Calculations on Sr₃CrV₂O₉ (No. 164) with r²SCAN+U yield an energy above the hull (EAH) of 40 meV/atom, an electronic DOS g(EF) of 0.19 per eV per atom, an unrenormalized Sommerfeld coefficient γ0 of 6.6 mJ/(mol K²) and a ρ of 5.48 g/cm3.
With r2SCAN, we obtain for Sr₂CuPdO₄ (No. 123) an energy above the hull (EAH) of 39 meV/atom, a crystal binding energy relative to isolated atoms of 4.75 eV/atom, an electronic DOS g(EF) of 0.06 per eV per atom, an unrenormalized Sommerfeld coefficient γ0 of 1.20 mJ/(mol K²) and a ρ of 6.24 g/cm3.
Calculations on Ag₄InSn (No. 216) with r2SCAN yield an energy above the hull (EAH) of 105 meV/atom, a crystal binding energy relative to isolated atoms of 2.79 eV/atom, an electronic DOS g(EF) of 0.30 per eV per atom, an unrenormalized Sommerfeld coefficient γ0 of 4.26 mJ/(mol K²), a ρ of 9.11 g/cm3 and a ΔEf with SOC of 0.069 eV/atom.
With r2SCAN, we obtain for RaAg₆Se₄ (No. 139) an energy above the hull (EAH) of 34 meV/atom, a crystal binding energy relative to isolated atoms of 3.12 eV/atom, an electronic DOS g(EF) of 0.011 per eV per atom, an unrenormalized Sommerfeld coefficient γ0 of 0.3 mJ/(mol K²), a ρ of 7.57 g/cm3 and a ΔEf with SOC of -0.497 eV/atom.
Calculations on Ga₃Ge (No. 225) with r2SCAN yield an energy above the hull (EAH) of 270 meV/atom, a crystal binding energy relative to isolated atoms of 2.83 eV/atom, an electronic DOS g(EF) of 0.43 per eV per atom, an unrenormalized Sommerfeld coefficient γ0 of 4.08 mJ/(mol K²) and a ρ of 6.38 g/cm3.
With r²SCAN+U, we obtain for Fe₅V₁₄O₃₂ (No. 1) an energy above the hull (EAH) of 48 meV/atom, an electronic DOS g(EF) of 0.13 per eV per atom, an unrenormalized Sommerfeld coefficient γ0 of 15.3 mJ/(mol K²) and a ρ of 4.54 g/cm3.
Calculations on SrAg2In6 (P4/mmm) with r2SCAN yield an energy above the hull (EAH) of 96 meV/atom, a crystal binding energy relative to isolated atoms of 2.60 eV/atom, an electronic DOS g(EF) of 0.43 per eV per atom, an unrenormalized Sommerfeld coefficient γ0 of 9.09 mJ/(mol K²) and a ρ of 7.13 g/cm3.
Calculations on Ba₃In₈Sn₃ (No. 71) with r2SCAN yield an energy above the hull (EAH) of 55 meV/atom, a crystal binding energy relative to isolated atoms of 2.97 eV/atom, an electronic DOS g(EF) of 0.36 per eV per atom, an unrenormalized Sommerfeld coefficient γ0 of 11.9 mJ/(mol K²), a ρ of 6.58 g/cm3 and a ΔEf with SOC of -0.463 eV/atom.
With r2SCAN, we obtain for CaAu₂In₃ (No. 26) an energy above the hull (EAH) of 32 meV/atom, a crystal binding energy relative to isolated atoms of 3.20 eV/atom, an electronic DOS g(EF) of 0.31 per eV per atom, an unrenormalized Sommerfeld coefficient γ0 of 4.32 mJ/(mol K²), a ρ of 9.35 g/cm3 and a ΔEf with SOC of -0.526 eV/atom.
Calculations on Mg8Pd2Zn (Cm) with r2SCAN yield an energy above the hull (EAH) of 37 meV/atom, a crystal binding energy relative to isolated atoms of 2.42 eV/atom, an electronic DOS g(EF) of 0.33 per eV per atom, an unrenormalized Sommerfeld coefficient γ0 of 8.5 mJ/(mol K²) and a ρ of 3.75 g/cm3.
With r2SCAN, we obtain for YCoSiN (No. 129) an energy above the hull (EAH) of 44 meV/atom, a crystal binding energy relative to isolated atoms of 5.75 eV/atom, an electronic DOS g(EF) of 0.45 per eV per atom, an unrenormalized Sommerfeld coefficient γ0 of 4.28 mJ/(mol K²) and a ρ of 5.85 g/cm3.
With r2SCAN, we obtain for SrAuSi₃ (No. 107) an energy above the hull (EAH) of 77 meV/atom, a crystal binding energy relative to isolated atoms of 4.22 eV/atom, an electronic DOS g(EF) of 0.24 per eV per atom, an unrenormalized Sommerfeld coefficient γ0 of 2.85 mJ/(mol K²), a ρ of 6.31 g/cm3 and a ΔEf with SOC of -0.398 eV/atom. Experimentally, it has a Sommerfeld coefficient of 6 mJ/(mol K²) (BaNiSn3 type, polycrystal, specific heat).
Calculations on La₃CuGe (No. 12) with r2SCAN yield an energy above the hull (EAH) of 79 meV/atom, a crystal binding energy relative to isolated atoms of 4.36 eV/atom, an electronic DOS g(EF) of 0.78 per eV per atom, an unrenormalized Sommerfeld coefficient γ0 of 9.15 mJ/(mol K²) and a ρ of 6.27 g/cm3.
With r2SCAN, we obtain for Sc₅Ti (No. 65) an energy above the hull (EAH) of 108 meV/atom, a crystal binding energy relative to isolated atoms of 4.03 eV/atom, an electronic DOS g(EF) of 0.89 per eV per atom, an unrenormalized Sommerfeld coefficient γ0 of 12.60 mJ/(mol K²) and a ρ of 3.16 g/cm3.
Calculations on Ti₂ZnGe₃ (No. 38) with r2SCAN yield an energy above the hull (EAH) of 46 meV/atom, a crystal binding energy relative to isolated atoms of 4.14 eV/atom, an electronic DOS g(EF) of 0.47 per eV per atom, an unrenormalized Sommerfeld coefficient γ0 of 6.72 mJ/(mol K²) and a ρ of 6.69 g/cm3.
With r2SCAN, we obtain for Y₄AsP₂ (No. 63) an energy above the hull (EAH) of 36 meV/atom, a crystal binding energy relative to isolated atoms of 5.29 eV/atom, an electronic DOS g(EF) of 0.47 per eV per atom, an unrenormalized Sommerfeld coefficient γ0 of 7.84 mJ/(mol K²) and a ρ of 4.74 g/cm3.